DFT results

K₂Ca₂BiP (space group P4mm, #99) | r2SCAN shifted to the HSE06 gap + SOC | RI (long-wavelength limit) 2.51 | electronic contribution to the dielectric constant 6.30 | refractive index at a wavelength of 589 nm 3.06 | optical birefringence (λ → ∞) 0.018 | birefringence value (Δn) at λ = 589 nm 0.120 | threshold energy for direct absorption of 1 per micrometer 1.58 eV